compound, space group, method, unit cell volume (9 atoms) [Å³]
Al7O2, "P-3m1, no. 164", r²SCAN+rVV10, 120.6